Simulation summary

crystal & space group & theory & unit-cell volume [Å³] & number of formula units Z & volume per atom [Å³] \\
\hline
AgS & I41/acd & PBEsol & 592.2 & 16 & 18.50 \\